Simulation summary

GGA-PBE run on rhombohedral FePd (R-3m) finished: unit cell volume (hexagonal axes, 6 atoms) = 83.53 Å³
SevenNet-0 (machine-learned potential) run on trigonal In2ScAlO4 (P-3m1) finished: conventional cell volume (Z = 1) = 110.7 Å³